Computed values

* plumboselite (Pb3O2(SeO3)): r2SCAN+rVV10 hydrostatic bulk modulus 37.5 GPa
* CuAu-ordered Ga2AsP (P-4m2): DFT-r2SCAN hydrostatic bulk modulus 79.9 GPa